DFT results

Within r2SCAN meta-GGA, SrIn8 [I4/mmm] is found to have a bulk modulus of 38 GPa.
V(C4O4)F·2H2O [P21/c] was studied in r2SCAN+U+rVV10, where its bulk modulus equals 36 GPa.
Within r2SCAN meta-GGA, Sc2RuGa3 [R-3m] is found to have a bulk modulus of 126 GPa.
Within r2SCAN+rVV10, BaCd4Al12S21 [Fmm2] is found to have a bulk modulus of 40 GPa.
Within r2SCAN meta-GGA, Ag2HgF5 [C2/c] is found to have a bulk modulus of 48 GPa.
Within r2SCAN+rVV10, ScHf3S6 [C2/m] is found to have a bulk modulus of 80 GPa.
Within r2SCAN meta-GGA, NbCoRu [P63/mmc] is found to have a bulk modulus of 249 GPa.
Within r2SCAN meta-GGA, Mo6AlGe [Pm-3] is found to have a bulk modulus of 244 GPa.
In the lab, SnO2 (P42/mnm) shows a bulk modulus of 212.3 GPa (adiabatic). Within r2SCAN0, rutile SnO2 is found to have a bulk modulus of 233 GPa.
CaLaPdCu [F-43m] was studied in PET-OMAD-S (machine-learned potential), where its bulk modulus equals 58 GPa.
Within PET-OMAD-S (machine-learned potential), HfRu2Si [Fm-3m] is found to have a bulk modulus of 236 GPa.
bixbyite Ni2O3 was studied in r2SCAN+U, where its bulk modulus equals 187 GPa.
Within EAM (force field), TiPt2Al5 [P2/m] is found to have a bulk modulus of 141 GPa.
CaSc4O6 [Cmcm] was studied in r2SCAN meta-GGA, where its bulk modulus equals 162 GPa.
NbTe2Br2 [P-1] was studied in SevenNet-l3i5+D3(BJ) (machine-learned potential) (remark: doubtful: it relaxed to a cell whose proportions differ from the given one's by over 8%), where its bulk modulus equals 28 GPa.
HgV4O10 [C2/m] was studied in r2SCAN+U, where its bulk modulus equals 68 GPa.
Within HSE06 hybrid DFT, BaMgZn2 [R-3m] is found to have a bulk modulus of 30 GPa.
Within r2SCAN+rVV10, BaSnSb2 [I4/mcm] is found to have a bulk modulus of 36 GPa.
Within r2SCAN meta-GGA, TiTcPtAl [F-43m] is found to have a bulk modulus of 223 GPa.
Within r2SCAN meta-GGA, CaSi(PO4)2 [C2/m] is found to have a bulk modulus of 102 GPa.
Mg3Ag2Zn [P4/mmm] was studied in r2SCAN meta-GGA, where its bulk modulus equals 66 GPa.
Within r2SCAN meta-GGA, TmOs2Si2 [I4/mmm] is found to have a bulk modulus of 186 GPa.
Hf4Ru3Rh [I4/mmm] was studied in r2SCAN meta-GGA, where its bulk modulus equals 203 GPa.
CaMg2Te3 [Immm] was studied in DFT (PBEsol), where its bulk modulus equals 46 GPa.